Simulation summary

According to DFT (r2SCAN), oxygen interstitial at the NiGe(010)/Ge(001) interface (areal density 0.78 × 10¹⁴ cm⁻²) (remark: another sort of site lies lower; the Fermi level reaches a band edge; an idealized interface; this method failed its lab check) has a change in n-type Schottky barrier height (doped − undoped) of -0.02 eV.